Simulation summary

Task: estimate the a thermal average over PBEsol's bands (fitted to HSE06's) result for Hg5As2I4 (I-4) (carriers: electrons).
Answer: electrons' conductivity mass on HSE06's bands 0.155 mₑ